DFT results

CuAlTe2 in Pmc2_1 / r2SCAN / electronic part of the relative permittivity at the r²SCAN level 8.31
scheelite-type BaMoO4 in I41/a / r2SCAN / electronic part of the relative permittivity at the r²SCAN level 3.38
B20 RuSi / r2SCAN / electronic part of the relative permittivity at the r²SCAN level 34.87
CsAg in Fm-3m / r2SCAN / electronic part of the relative permittivity at the r²SCAN level 5.27
Cu2ZnSiTeS3 in Cm / r2SCAN / electronic part of the relative permittivity at the r²SCAN level 7.73
monazite-type ThSiO4 / r2SCAN / electronic part of the relative permittivity at the r²SCAN level 3.79
Ba3O2Te in I4/mmm / r2SCAN / electronic part of the relative permittivity at the r²SCAN level 4.66
Mg2HgTe3 in Cc / r2SCAN / electronic part of the relative permittivity at the r²SCAN level 6.60